{"formula": "CaTi2SnO6", "sg": "Pmm2", "xc": "HSE", "cell volume [Å³]": 133.1, "number of formula units Z": 1, "volume per atom [Å³]": 13.31}
{"formula": "Au3In2", "sg": "P-3m1", "xc": "r²SCAN", "cell volume [Å³]": 106.0, "number of formula units Z": 1}
{"formula": "germane", "sg": "I4_1/amd", "xc": "r2SCAN+rVV10", "cell volume (Z = 4) [Å³]": 170.8}
{"formula": "Ni3Sb", "sg": "I4/mmm", "xc": "GGA-PBEsol", "cell volume [Å³]": 99.39, "number of atoms in the cell": 8}
{"formula": "KAlSe2", "sg": "C2/c", "xc": "GGA-PBEsol", "cell volume (Z = 4) [Å³]": 465.3}
{"formula": "CoBe4B", "sg": "F-43m", "xc": "GGA-PBE", "cell volume (Z = 4) [Å³]": 178.8, "volume per atom [Å³]": 7.450}
{"formula": "InSc2N3", "sg": "P-3m1", "xc": "GGA-PBE", "cell volume (6 atoms) [Å³]": 71.64}
{"formula": "K2Ag2SnTe4", "sg": "Fmm2", "xc": "r2SCAN+rVV10", "cell volume (36 atoms) [Å³]": 1138, "volume per atom [Å³]": 31.60}
{"formula": "LaAlGeO5", "sg": "C2/c", "xc": "GGA-PBEsol", "cell volume [Å³]": 380.4, "number of atoms in the cell": 32}
{"formula": "cesium telluride", "sg": "Pnma", "xc": "r²SCAN", "cell volume [Å³]": 638.7, "number of formula units Z": 4}
{"formula": "Cu3In2Sb", "sg": "Amm2", "xc": "r²SCAN", "cell volume (Z = 2) [Å³]": 225.1}
{"formula": "Ga3PAs2", "sg": "P3m1", "xc": "GGA-PBE", "cell volume [Å³]": 136.6, "number of atoms in the cell": 6}